Computed values

Calculations on TiPd2Be (P4/mmm, tetragonal) with r2SCAN meta-GGA yield a unit cell volume of 52.92 Å³ and a number of formula units Z of 1.
With DFT (PBEsol), we obtain for Ti2PtAl (I4/mmm, tetragonal) a unit-cell volume of 121.5 Å³ and a number of formula units Z of 2.
With DFT (PBEsol), we obtain for Pb4BeS4Te (I4/m, tetragonal) a unit cell volume of 484.5 Å³ and a number of atoms in the cell of 20.
Calculations on FeSi-type manganese monosilicide with DFT (PBE) yield a volume of the unit cell (Z = 4) of 92.86 Å³.
Calculations on La3Cu4Ge4 (Immm, orthorhombic) with r2SCAN meta-GGA yield a unit-cell volume of 435.8 Å³ and a number of atoms in the cell of 22.
With HSE06 hybrid DFT, we obtain for Y2LuScO6 (P21/c, monoclinic) a volume of the unit cell (Z = 2) of 257.4 Å³.
Calculations on LaFe2Ir2As12 (C2/m) with PET-OMat-S (machine-learned potential) yield a unit-cell volume of 615.9 Å³ and a number of formula units Z of 2.
With SevenNet-0 (machine-learned potential), we obtain for Ba2BiTaO6 (P4/mmm, tetragonal) a volume of the unit cell of 163.0 Å³ and a number of formula units Z of 1.
With r2SCAN+U, we obtain for Na3TbMo2O6 (C2/m, monoclinic) a unit-cell volume of 297.8 Å³ and a number of atoms in the cell of 24.
Calculations on RbAlS2 (P42/m) with DFT (PBEsol) yield a volume of the conventional unit cell of 295.6 Å³ and a number of atoms in the cell of 8.
Calculations on BaCaZnS3 (Cmcm, orthorhombic) with DFT (PBEsol) yield a volume of the unit cell of 567.1 Å³, a number of atoms in the cell of 24 and a volume per atom of 23.63 Å³.
With r2SCAN meta-GGA, we obtain for Fe4Ni15Sn (P4/mmm) a unit cell volume (Z = 1) of 224.0 Å³ and a volume per atom of 11.20 Å³.
With r2SCAN meta-GGA, we obtain for TiAu2 (I4/mmm, tetragonal) a unit cell volume of 101.3 Å³ and a number of formula units Z of 2.
Calculations on Na2AgSbS4 (P-42m, tetragonal) with r2SCAN meta-GGA yield a unit cell volume (Z = 1) of 214.4 Å³.
Calculations on FeGa2Se4 (I-4, tetragonal) with r2SCAN meta-GGA yield a unit cell volume (14 atoms) of 342.9 Å³.
With GAM, we obtain for ScRu3B2 (P6/mmm, hexagonal) a cell volume V of 74.73 Å³ and a number of formula units Z of 1.